[r²SCAN with spin–orbit coupling] CaHK3O8P2 in C2/m, No. 12, hole-type charge carriers: Seebeck coefficient (1e+18 cm⁻³ doping, 900 K) = 843 μV K⁻¹, Seebeck coefficient (1e+19 cm⁻³ doping, 900 K) = 645 μV K⁻¹, Seebeck coefficient (1e+20 cm⁻³ doping, 900 K) = 447 μV K⁻¹, Seebeck coefficient (1e+21 cm⁻³ doping, 900 K) = 254 μV K⁻¹
[HSE06 with spin–orbit coupling] As4Ca3P2Sr3 in P-62m, No. 189, hole-type charge carriers: Seebeck coefficient (1e+18 cm⁻³ doping, 900 K) = -21 μV K⁻¹, Seebeck coefficient (1e+19 cm⁻³ doping, 900 K) = 366 μV K⁻¹, Seebeck coefficient (1e+20 cm⁻³ doping, 900 K) = 213 μV K⁻¹, Seebeck coefficient (1e+21 cm⁻³ doping, 900 K) = 77 μV K⁻¹
[r²SCAN with spin–orbit coupling] Ag2HgSSe3Si in Cm, No. 8, hole-type charge carriers (remark: The undoped crystal's own electrons and holes change the coefficient by 10 μV/K or more up to 10¹⁸ per cm³ at 600 K and up to 10¹⁹ at 900 K, and the second set's often at heavier doping and lower temperature too. Those values, of which some even have their sign reversed, hang on the gap, and on giving electrons and holes the same relaxation time. r2SCAN usually makes a gap too narrow. HSE06 gives these bands a gap of 1.21 eV): Seebeck coefficient (1e+18 cm⁻³ doping, 900 K) = -84 μV K⁻¹, Seebeck coefficient (1e+19 cm⁻³ doping, 900 K) = 459 μV K⁻¹, Seebeck coefficient (1e+20 cm⁻³ doping, 900 K) = 315 μV K⁻¹, Seebeck coefficient (1e+21 cm⁻³ doping, 900 K) = 144 μV K⁻¹
[r²SCAN with spin–orbit coupling] Sr3Bi2 in R-3, electrons (remark: The undoped crystal's own electrons and holes change the coefficient by 10 μV/K or more up to 10¹⁸ per cm³ at 300 K, up to 10¹⁹ at 600 K and up to 10²⁰ at 900 K, and the second set's often at heavier doping and lower temperature too. Those values, of which some even have their sign reversed, hang on the gap, and on giving electrons and holes the same relaxation time. r2SCAN usually makes a gap too narrow. HSE06 gives these bands a gap of 0.25 eV): Seebeck coefficient (1e+18 cm⁻³ doping, 900 K) = 95 μV K⁻¹, Seebeck coefficient (1e+19 cm⁻³ doping, 900 K) = 49 μV K⁻¹, Seebeck coefficient (1e+20 cm⁻³ doping, 900 K) = -152 μV K⁻¹, Seebeck coefficient (1e+21 cm⁻³ doping, 900 K) = -80 μV K⁻¹
[r²SCAN with spin–orbit coupling] Li2SnZn in Fm-3m, No. 225, hole-type charge carriers (remark: The undoped crystal's own electrons and holes change the coefficient by 10 μV/K or more up to 10²¹ per cm³ at 300 K, up to 10²¹ at 600 K and up to 10²¹ at 900 K, and the second set's often at heavier doping and lower temperature too. Those values hang on the overlap, and on giving electrons and holes the same relaxation time. r2SCAN can close a real gap. HSE06 gives these bands no gap): Seebeck coefficient (1e+18 cm⁻³ doping, 900 K) = 7 μV K⁻¹, Seebeck coefficient (1e+19 cm⁻³ doping, 900 K) = 7 μV K⁻¹, Seebeck coefficient (1e+20 cm⁻³ doping, 900 K) = 7 μV K⁻¹, Seebeck coefficient (1e+21 cm⁻³ doping, 900 K) = 7 μV K⁻¹
[HSE06 with spin–orbit coupling] lanthanum pyrosilicate in C2/m, No. 12, n-type conduction: Seebeck coefficient (1e+18 cm⁻³ doping, 900 K) = -590 μV K⁻¹, Seebeck coefficient (1e+19 cm⁻³ doping, 900 K) = -394 μV K⁻¹, Seebeck coefficient (1e+20 cm⁻³ doping, 900 K) = -214 μV K⁻¹, Seebeck coefficient (1e+21 cm⁻³ doping, 900 K) = -133 μV K⁻¹
[r²SCAN with spin–orbit coupling] Cu3NbSTe3 in R3m, No. 160, n-type conduction (remark: The undoped crystal's own electrons and holes change the coefficient by 10 μV/K or more up to 10¹⁸ per cm³ at 900 K, and the second set's often at heavier doping and lower temperature too. Those values hang on the gap, and on giving electrons and holes the same relaxation time. r2SCAN usually makes a gap too narrow. HSE06 gives these bands a gap of 1.39 eV): Seebeck coefficient (1e+18 cm⁻³ doping, 900 K) = -434 μV K⁻¹, Seebeck coefficient (1e+19 cm⁻³ doping, 900 K) = -533 μV K⁻¹, Seebeck coefficient (1e+20 cm⁻³ doping, 900 K) = -340 μV K⁻¹, Seebeck coefficient (1e+21 cm⁻³ doping, 900 K) = -151 μV K⁻¹
[HSE06 with spin–orbit coupling] bismuth orthoborate in P21/c, No. 14, n-type conduction: Seebeck coefficient (1e+18 cm⁻³ doping, 900 K) = -817 μV K⁻¹, Seebeck coefficient (1e+19 cm⁻³ doping, 900 K) = -618 μV K⁻¹, Seebeck coefficient (1e+20 cm⁻³ doping, 900 K) = -420 μV K⁻¹, Seebeck coefficient (1e+21 cm⁻³ doping, 900 K) = -219 μV K⁻¹
[HSE06 with spin–orbit coupling] InLaO6W in P-31c, No. 163, hole-type charge carriers (remark: The holes are so heavy that they may hop rather than move in bands, which the calculation assumes): Seebeck coefficient (1e+18 cm⁻³ doping, 900 K) = 887 μV K⁻¹, Seebeck coefficient (1e+19 cm⁻³ doping, 900 K) = 689 μV K⁻¹, Seebeck coefficient (1e+20 cm⁻³ doping, 900 K) = 491 μV K⁻¹, Seebeck coefficient (1e+21 cm⁻³ doping, 900 K) = 294 μV K⁻¹
[HSE06 with spin–orbit coupling] strontium gallium sulfide in Cccm, No. 66, hole-type charge carriers: Seebeck coefficient (1e+18 cm⁻³ doping, 900 K) = 743 μV K⁻¹, Seebeck coefficient (1e+19 cm⁻³ doping, 900 K) = 545 μV K⁻¹, Seebeck coefficient (1e+20 cm⁻³ doping, 900 K) = 347 μV K⁻¹, Seebeck coefficient (1e+21 cm⁻³ doping, 900 K) = 154 μV K⁻¹
[r²SCAN with spin–orbit coupling] CsSn2Cl5 in I4/mcm, electrons: Seebeck coefficient (1e+18 cm⁻³ doping, 900 K) = -687 μV K⁻¹, Seebeck coefficient (1e+19 cm⁻³ doping, 900 K) = -489 μV K⁻¹, Seebeck coefficient (1e+20 cm⁻³ doping, 900 K) = -298 μV K⁻¹, Seebeck coefficient (1e+21 cm⁻³ doping, 900 K) = -140 μV K⁻¹
[r²SCAN with spin–orbit coupling] BaMg2FeH8 in P-3m1, electrons: Seebeck coefficient (1e+18 cm⁻³ doping, 900 K) = -701 μV K⁻¹, Seebeck coefficient (1e+19 cm⁻³ doping, 900 K) = -503 μV K⁻¹, Seebeck coefficient (1e+20 cm⁻³ doping, 900 K) = -306 μV K⁻¹, Seebeck coefficient (1e+21 cm⁻³ doping, 900 K) = -127 μV K⁻¹
[r²SCAN with spin–orbit coupling] digold sulfide in Pn-3m, No. 224, hole-type charge carriers: Seebeck coefficient (1e+18 cm⁻³ doping, 900 K) = 644 μV K⁻¹, Seebeck coefficient (1e+19 cm⁻³ doping, 900 K) = 447 μV K⁻¹, Seebeck coefficient (1e+20 cm⁻³ doping, 900 K) = 264 μV K⁻¹, Seebeck coefficient (1e+21 cm⁻³ doping, 900 K) = 136 μV K⁻¹
[HSE06 with spin–orbit coupling] AuAlS2 in P63/mmc, electrons: Seebeck coefficient (1e+18 cm⁻³ doping, 900 K) = -579 μV K⁻¹, Seebeck coefficient (1e+19 cm⁻³ doping, 900 K) = -381 μV K⁻¹, Seebeck coefficient (1e+20 cm⁻³ doping, 900 K) = -194 μV K⁻¹, Seebeck coefficient (1e+21 cm⁻³ doping, 900 K) = -60 μV K⁻¹
[HSE06 with spin–orbit coupling] trilithium tantalate in P2/c, No. 13, n-type conduction: Seebeck coefficient (1e+18 cm⁻³ doping, 900 K) = -778 μV K⁻¹, Seebeck coefficient (1e+19 cm⁻³ doping, 900 K) = -580 μV K⁻¹, Seebeck coefficient (1e+20 cm⁻³ doping, 900 K) = -383 μV K⁻¹, Seebeck coefficient (1e+21 cm⁻³ doping, 900 K) = -193 μV K⁻¹
[r²SCAN with spin–orbit coupling] HfS5SeZr in Pm, No. 6, hole-type charge carriers (remark: The undoped crystal's own electrons and holes change the coefficient by 10 μV/K or more up to 10¹⁸ per cm³ at 900 K, and the second set's often at heavier doping and lower temperature too. Those values hang on the gap, and on giving electrons and holes the same relaxation time. r2SCAN usually makes a gap too narrow. HSE06 gives these bands a gap of 1.76 eV): Seebeck coefficient (1e+18 cm⁻³ doping, 900 K) = 675 μV K⁻¹, Seebeck coefficient (1e+19 cm⁻³ doping, 900 K) = 518 μV K⁻¹, Seebeck coefficient (1e+20 cm⁻³ doping, 900 K) = 321 μV K⁻¹, Seebeck coefficient (1e+21 cm⁻³ doping, 900 K) = 139 μV K⁻¹
[HSE06 with spin–orbit coupling] AlCa2InS5 in Cmc21, No. 36, hole-type charge carriers: Seebeck coefficient (1e+18 cm⁻³ doping, 900 K) = 770 μV K⁻¹, Seebeck coefficient (1e+19 cm⁻³ doping, 900 K) = 572 μV K⁻¹, Seebeck coefficient (1e+20 cm⁻³ doping, 900 K) = 374 μV K⁻¹, Seebeck coefficient (1e+21 cm⁻³ doping, 900 K) = 182 μV K⁻¹
[r²SCAN with spin–orbit coupling] Ba3GeO4 in Pmn21, No. 31, hole-type charge carriers: Seebeck coefficient (1e+18 cm⁻³ doping, 900 K) = 747 μV K⁻¹, Seebeck coefficient (1e+19 cm⁻³ doping, 900 K) = 549 μV K⁻¹, Seebeck coefficient (1e+20 cm⁻³ doping, 900 K) = 353 μV K⁻¹, Seebeck coefficient (1e+21 cm⁻³ doping, 900 K) = 174 μV K⁻¹
[r²SCAN with spin–orbit coupling] Ca2MgWO6 in P21/c, holes (remark: The holes are so heavy that they may hop rather than move in bands, which the calculation assumes): Seebeck coefficient (1e+18 cm⁻³ doping, 900 K) = 942 μV K⁻¹, Seebeck coefficient (1e+19 cm⁻³ doping, 900 K) = 744 μV K⁻¹, Seebeck coefficient (1e+20 cm⁻³ doping, 900 K) = 546 μV K⁻¹, Seebeck coefficient (1e+21 cm⁻³ doping, 900 K) = 350 μV K⁻¹
[r²SCAN with spin–orbit coupling] AlCu2InS2Se2 in C2, No. 5, n-type conduction (remark: The undoped crystal's own electrons and holes change the coefficient by 10 μV/K or more up to 10¹⁸ per cm³ at 900 K, and the second set's often at heavier doping and lower temperature too. Those values hang on the gap, and on giving electrons and holes the same relaxation time. r2SCAN usually makes a gap too narrow. HSE06 gives these bands a gap of 1.71 eV): Seebeck coefficient (1e+18 cm⁻³ doping, 900 K) = -399 μV K⁻¹, Seebeck coefficient (1e+19 cm⁻³ doping, 900 K) = -223 μV K⁻¹, Seebeck coefficient (1e+20 cm⁻³ doping, 900 K) = -89 μV K⁻¹
[HSE06 with spin–orbit coupling] 3R-tungsten(IV) selenide, hole-type charge carriers: Seebeck coefficient (1e+18 cm⁻³ doping, 900 K) = 661 μV K⁻¹, Seebeck coefficient (1e+19 cm⁻³ doping, 900 K) = 464 μV K⁻¹, Seebeck coefficient (1e+20 cm⁻³ doping, 900 K) = 269 μV K⁻¹, Seebeck coefficient (1e+21 cm⁻³ doping, 900 K) = 94 μV K⁻¹
[HSE06 with spin–orbit coupling] ordered BeTe0.6Se0.4 in I-4m2, No. 119, n-type conduction: Seebeck coefficient (1e+18 cm⁻³ doping, 900 K) = -603 μV K⁻¹, Seebeck coefficient (1e+19 cm⁻³ doping, 900 K) = -406 μV K⁻¹, Seebeck coefficient (1e+20 cm⁻³ doping, 900 K) = -219 μV K⁻¹, Seebeck coefficient (1e+21 cm⁻³ doping, 900 K) = -81 μV K⁻¹
[HSE06 with spin–orbit coupling] Sb2SeS2 in C2/m, electrons: Seebeck coefficient (1e+18 cm⁻³ doping, 900 K) = -621 μV K⁻¹, Seebeck coefficient (1e+19 cm⁻³ doping, 900 K) = -424 μV K⁻¹, Seebeck coefficient (1e+20 cm⁻³ doping, 900 K) = -229 μV K⁻¹, Seebeck coefficient (1e+21 cm⁻³ doping, 900 K) = -63 μV K⁻¹
[HSE06 with spin–orbit coupling] KO8P2Sb in R-3, No. 148, n-type conduction: Seebeck coefficient (1e+18 cm⁻³ doping, 900 K) = -633 μV K⁻¹, Seebeck coefficient (1e+19 cm⁻³ doping, 900 K) = -435 μV K⁻¹, Seebeck coefficient (1e+20 cm⁻³ doping, 900 K) = -242 μV K⁻¹, Seebeck coefficient (1e+21 cm⁻³ doping, 900 K) = -69 μV K⁻¹
[HSE06 with spin–orbit coupling] chalcopyrite In0.5Al0.5As, hole-type charge carriers: Seebeck coefficient (1e+18 cm⁻³ doping, 900 K) = 654 μV K⁻¹, Seebeck coefficient (1e+19 cm⁻³ doping, 900 K) = 456 μV K⁻¹, Seebeck coefficient (1e+20 cm⁻³ doping, 900 K) = 267 μV K⁻¹, Seebeck coefficient (1e+21 cm⁻³ doping, 900 K) = 120 μV K⁻¹
[r²SCAN with spin–orbit coupling] AlAuTe in C2/m, No. 12, n-type conduction (remark: The undoped crystal's own electrons and holes change the coefficient by 10 μV/K or more up to 10²¹ per cm³ at 300 K, up to 10²¹ at 600 K and up to 10²¹ at 900 K, and the second set's often at heavier doping and lower temperature too. Those values hang on the overlap, and on giving electrons and holes the same relaxation time. r2SCAN can close a real gap. HSE06 gives these bands no gap): Seebeck coefficient (1e+18 cm⁻³ doping, 900 K) = -13 μV K⁻¹, Seebeck coefficient (1e+19 cm⁻³ doping, 900 K) = -14 μV K⁻¹, Seebeck coefficient (1e+20 cm⁻³ doping, 900 K) = -24 μV K⁻¹, Seebeck coefficient (1e+21 cm⁻³ doping, 900 K) = -65 μV K⁻¹
[HSE06 with spin–orbit coupling] BBrMg2N2 in C2/c, No. 15, n-type conduction: Seebeck coefficient (1e+18 cm⁻³ doping, 900 K) = -500 μV K⁻¹, Seebeck coefficient (1e+19 cm⁻³ doping, 900 K) = -305 μV K⁻¹, Seebeck coefficient (1e+20 cm⁻³ doping, 900 K) = -130 μV K⁻¹
[r²SCAN with spin–orbit coupling] diantimony triselenide in C2/m, No. 12, hole-type charge carriers (remark: The undoped crystal's own electrons and holes change the coefficient by 10 μV/K or more up to 10¹⁸ per cm³ at 600 K and up to 10¹⁹ at 900 K, and the second set's often at heavier doping and lower temperature too. Those values, of which some even have their sign reversed, hang on the gap, and on giving electrons and holes the same relaxation time. r2SCAN usually makes a gap too narrow. HSE06 gives these bands a gap of 0.75 eV): Seebeck coefficient (1e+18 cm⁻³ doping, 900 K) = -153 μV K⁻¹, Seebeck coefficient (1e+19 cm⁻³ doping, 900 K) = 229 μV K⁻¹, Seebeck coefficient (1e+20 cm⁻³ doping, 900 K) = 317 μV K⁻¹, Seebeck coefficient (1e+21 cm⁻³ doping, 900 K) = 148 μV K⁻¹
[r²SCAN with spin–orbit coupling] BaSiN2 in Cmce, electrons: Seebeck coefficient (1e+18 cm⁻³ doping, 900 K) = -772 μV K⁻¹, Seebeck coefficient (1e+19 cm⁻³ doping, 900 K) = -574 μV K⁻¹, Seebeck coefficient (1e+20 cm⁻³ doping, 900 K) = -377 μV K⁻¹, Seebeck coefficient (1e+21 cm⁻³ doping, 900 K) = -186 μV K⁻¹
[r²SCAN with spin–orbit coupling] Bi4Se7Si in P-3m1, No. 164, hole-type charge carriers (remark: The undoped crystal's own electrons and holes change the coefficient by 10 μV/K or more up to 10¹⁹ per cm³ at 300 K, up to 10²⁰ at 600 K and up to 10²¹ at 900 K, and the second set's often at heavier doping and lower temperature too. Those values, of which some even have their sign reversed, hang on the gap, and on giving electrons and holes the same relaxation time. r2SCAN usually makes a gap too narrow. HSE06 gives these bands a gap of 0.22 eV): Seebeck coefficient (1e+18 cm⁻³ doping, 900 K) = -87 μV K⁻¹, Seebeck coefficient (1e+19 cm⁻³ doping, 900 K) = -78 μV K⁻¹, Seebeck coefficient (1e+21 cm⁻³ doping, 900 K) = 124 μV K⁻¹
[r²SCAN with spin–orbit coupling] stannic sulfite in P21/c, No. 14, hole-type charge carriers: Seebeck coefficient (1e+18 cm⁻³ doping, 900 K) = 746 μV K⁻¹, Seebeck coefficient (1e+19 cm⁻³ doping, 900 K) = 548 μV K⁻¹, Seebeck coefficient (1e+20 cm⁻³ doping, 900 K) = 350 μV K⁻¹, Seebeck coefficient (1e+21 cm⁻³ doping, 900 K) = 161 μV K⁻¹
[r²SCAN with spin–orbit coupling] As2Ge3P in C2/m, No. 12, hole-type charge carriers (remark: The undoped crystal's own electrons and holes change the coefficient by 10 μV/K or more up to 10¹⁸ per cm³ at 600 K and up to 10¹⁹ at 900 K, and the second set's often at heavier doping and lower temperature too. Those values hang on the gap, and on giving electrons and holes the same relaxation time. r2SCAN usually makes a gap too narrow. HSE06 gives these bands a gap of 0.98 eV): Seebeck coefficient (1e+18 cm⁻³ doping, 900 K) = 95 μV K⁻¹, Seebeck coefficient (1e+19 cm⁻³ doping, 900 K) = 356 μV K⁻¹, Seebeck coefficient (1e+20 cm⁻³ doping, 900 K) = 198 μV K⁻¹, Seebeck coefficient (1e+21 cm⁻³ doping, 900 K) = 50 μV K⁻¹